Q: What does MACE-MPA-0 (machine-learned potential) give for trirutile-type magnesium tantalate?
A: The volume of the unit cell is 211.9 Å³ and the number of atoms in the cell is 18.

Task: estimate the r2SCAN meta-GGA result for hexagonal Lu$_{6}$FeGe$_{2}$ (No. 189).
Answer: volume of the unit cell 208.3 Å³, number of formula units Z 1 and volume per atom 23.14 Å³

Task: estimate the rev-vdW-DF2 result for rhombohedral Pm$_{4}$C$_{2}$O (No. 166).
Answer: volume of the unit cell (hexagonal axes) 429.0 Å³ and number of atoms in the cell 21

Task: estimate the GGA-PBE result for rhombohedral Ag$_{2}$ZrWS$_{6}$ (No. 146).
Answer: volume of the unit cell (hexagonal axes) 625.9 Å³ and number of atoms in the cell 30

Task: estimate the r2SCAN meta-GGA result for orthorhombic Er$_{5}$As$_{4}$Se (No. 71).
Answer: volume of the unit cell 471.0 Å³ and number of formula units Z 2

Q: What does GGA-PBEsol give for hexagonal KZnAs (No. 194)?
A: The volume of the unit cell is 155.1 Å³, the number of atoms in the cell is 6 and the volume per atom is 25.85 Å³.

Task: estimate the GGA-PBE result for rhombohedral BaAl$_{2}$PbO$_{6}$ (No. 155).
Answer: volume of the unit cell (hexagonal axes) 350.9 Å³ and number of atoms in the cell 30

Q: What does DFT-LDA give for cubic BaSnO3 (Pm-3m)?
A: The volume of the unit cell (5 atoms) is 67.90 Å³.